* ordered InP0.5As0.5 (Pmn2_1): r²SCAN conventional cell volume 433.4 Å³, number of atoms in the cell 16
* Ti2Pt3Se10 (P-3m1): GFN1-xTB (tight binding) conventional cell volume (Z = 1) 280.9 Å³
* Rb4SrNi3F12 (R-3m): PBE+U conventional cell volume (hexagonal axes, Z = 3) 1032 Å³
* Na2NiFeO4 (P2/m): r²SCAN conventional cell volume 160.2 Å³, number of formula units Z 2, volume per atom 10.01 Å³
* Mg2Sc3TiS8 (R-3m): r²SCAN conventional cell volume (hexagonal axes, Z = 3) 891.2 Å³
* YB2C (Pbam): r2SCAN+rVV10 conventional cell volume 171.2 Å³, number of atoms in the cell 16, volume per atom 10.70 Å³
* SnGeSe4 (P21/c): DFT-LDA conventional cell volume 298.8 Å³, number of formula units Z 2
* Ti4Fe2As3 (Amm2): r²SCAN conventional cell volume 263.5 Å³, number of formula units Z 2
* Y2TeS2 (Immm): r2SCAN+rVV10 conventional cell volume 298.7 Å³, number of formula units Z 2, volume per atom 29.87 Å³
* LaTe3 (Cmcm): r2SCAN+rVV10 conventional cell volume 519.4 Å³, number of formula units Z 4
* In2AlGaSe4 (C2): r2SCAN+rVV10 conventional cell volume 416.5 Å³, number of formula units Z 2
* LaNi3Ir2 (P6/mmm): r²SCAN conventional cell volume 277.7 Å³, number of atoms in the cell 18, volume per atom 15.43 Å³
* nickel disilicide (Fm-3m): r2SCAN+rVV10 conventional cell volume (Z = 4) 155.2 Å³
* MgZn2As2P4 (P-42m): GGA-PBE conventional cell volume 193.9 Å³, number of formula units Z 1, volume per atom 21.55 Å³
* lead iron tantalate (Fm-3m): SevenNet-l3i5 (machine-learned potential) conventional cell volume 526.4 Å³, number of formula units Z 4, volume per atom 13.16 Å³
* CaPr2S4 (I-42d): r²SCAN conventional cell volume 642.0 Å³, number of formula units Z 4
* cesium magnesium fluoride (P6_3/mmc): HSE conventional cell volume (30 atoms) 465.0 Å³
* SnSi (R3m): GGA-PBEsol conventional cell volume (hexagonal axes) 801.4 Å³, number of formula units Z 15, volume per atom 26.71 Å³
* Ni2Mo2Si3Ge (P4mm): PET-OMat-S (machine-learned potential) conventional cell volume 105.4 Å³, number of atoms in the cell 8
* WMoO6 (P4mm): r²SCAN conventional cell volume 112.5 Å³, number of formula units Z 1
* AgGaOS (Pmm2): PET-MAD-S 1.6 (machine-learned potential) conventional cell volume 68.88 Å³, number of atoms in the cell 4
* NaTbSi2O6 (P-1): r2SCAN+rVV10 conventional cell volume (Z = 3) 417.9 Å³
* AgS2 (Pbcm): r2SCAN+rVV10 conventional cell volume (Z = 4) 272.6 Å³, volume per atom 22.72 Å³
* SrNiSi2 (R-3m): r2SCAN+rVV10 conventional cell volume (hexagonal axes, 12 atoms) 225.0 Å³